[r2SCAN+rVV10] MgSe (space group P42/mnm): principal EFG component Vzz at the Mg site = 0.54 ×10²¹ V/m², electric field gradient asymmetry η at the magnesium nucleus = 0.26, magnitude of the Mg quadrupole coupling constant = 2.60 MHz, highest-frequency Mg NQR line = 0.769 MHz, principal EFG component Vzz at the Se site = -2.38 ×10²¹ V/m², electric field gradient asymmetry η at the selenium nucleus = 0.12
[r²SCAN] Ba3PtAl10O20 (space group C2/m): Pugh's ductility index (B/G) = 1.90, longitudinal sound velocity vL = 6.94 km/s, vt = 3.86 km/s, average sound velocity = 4.29 km/s, TD = 551 K, glass limit of κ_lat = 1.5 W/m-K